First-principles data

DFT (r2SCAN) predicts that Nd5Co2O12 (C2/m) has a unit-cell volume of 527.8 Å³ and a number of formula units Z of 2.
DFT-PBEsol gives BiSbTe3 (Immm) a unit cell volume of 634.1 Å³, a number of atoms in the cell of 20 and a volume per atom of 31.70 Å³.
SG4 predicts that beta-mercury(II) sulfide has a cell volume (Z = 4) of 204.0 Å³ and a volume per atom of 25.50 Å³.
DFT (r2SCAN) gives AuAlS2 (I-42d) a unit-cell volume of 333.2 Å³ and a number of formula units Z of 4.
DFT (r2SCAN) gives CuW2O6 (P21/c) a volume of the conventional unit cell (72 atoms) of 941.0 Å³ and a volume per atom of 13.07 Å³.
BEEF-vdW gives ScNi6Bi (P4/mmm) a unit cell volume (8 atoms) of 108.9 Å³ and a volume per atom of 13.61 Å³.
DFT-PBEsol gives LaYGeSe (R3m) a conventional cell volume (hexagonal axes, 12 atoms) of 315.2 Å³.
DFT (r2SCAN) predicts that NaCrSi2O6 pyroxene has a unit cell volume of 419.6 Å³ and a number of atoms in the cell of 40.